First-principles data

Q: What does r2SCAN give for ScZr6Zn [Amm2]?
A: The energy above the convex hull is 121 meV per atom, the energy of cohesion is 4.94 eV/atom, the D(E_F) is 1.28 per eV per atom, the bare linear specific-heat coefficient γ_b is 24.08 mJ/(mol K²) and the density is 6.11 g/cm3.

Q: What does r2SCAN+rVV10 give for Ga1 In1 Se4 Zn1 [I4̄]?
A: The constant-volume heat capacity at 50 K is 61.6 J/(mol K), the constant-volume heat capacity at 100 K is 117.6 J/(mol K), the constant-volume heat capacity at 200 K is 156.1 J/(mol K), the constant-volume heat capacity at 298 K is 165.9 J/(mol K), the constant-volume heat capacity at 600 K is 172.2 J/(mol K) and the constant-volume heat capacity at 1000 K is 173.6 J/(mol K).

Q: What does r2SCAN give for A15 Ti₃Au?
A: The heat capacity C_p at 300 K is 97.2 J/(mol K), the specific heat (300 K) is 0.285 kJ/(kg K) and the electronic specific heat C_el is 2.4 J/(mol K).

Task: estimate the r2SCAN result for As1 Ce5 S4 [I4/mmm].
Answer: energy above the convex hull 10 meV per atom, energy of cohesion 5.68 eV/atom, D(E_F) 0.68 per eV per atom, bare linear specific-heat coefficient γ_b 16.1 mJ/(mol K²) and density 5.94 g/cm3

Q: What does PBEsol+DMFT give for Cs1 S2 V1 [C2/c] (-2% uniaxial strain along [010])?
A: The Sommerfeld coefficient γ is 29.844 mJ/(mol K²).

Task: estimate the r2SCAN, harmonic result for silver metaantimonate (AgSbO₃) [Pmma].
Answer: upper-to-lower edge frequency ratio of the lowest phonon band gap (r2SCAN, 1 if no gap) 1.05, r2SCAN-calculated energy of zero-point motion 61.8 meV per atom and entropy of lattice vibrations at 298 K at the r2SCAN level 115.0 J/(mol K)

Q: What does r2SCAN give for MnFe6Ge6 [P6/mmm]?
A: The energy above the convex hull is 37 meV per atom, the energy of cohesion is 4.23 eV/atom, the D(E_F) is 0.40 per eV per atom, the bare linear specific-heat coefficient γ_b is 12.2 mJ/(mol K²) and the density is 7.76 g/cm3.

Task: estimate the PBEsol+DMFT result for Pt4Ni4Ga [I4/mmm].
Answer: Sommerfeld coefficient γ 50.400 mJ/(mol K²)